Calculated properties

## Co2NiPt intermetallic [#40]
r²SCAN results
bulk modulus: 228 GPa

## ThCuPO [#129]
r²SCAN results
bulk modulus: 146 GPa

## Y4RuZn3 [Pmmm]
r²SCAN results
bulk modulus: 74 GPa

## Sc2IrPdGa4 intermetallic [#38]
r²SCAN results
bulk modulus: 126 GPa

## Ba(VO)2(PO4)2·4H2O [#2]
r2SCAN+U results
bulk modulus: 72 GPa

## Y2BiIrO8 (yttrium bismuth iridium oxide) [#65]
r²SCAN results
bulk modulus: 159 GPa

## Tl2Sr(SeO4)2 [#166]
r²SCAN results
bulk modulus: 37 GPa

## BaSr3Mg4 intermetallic [#123]
r²SCAN results
bulk modulus: 19 GPa